Calculated properties

HSE gives Cs2ZnSnTe2Se2 (space group C2) a conventional cell volume (16 atoms) of 587.4 Å³ and a volume per atom of 36.72 Å³.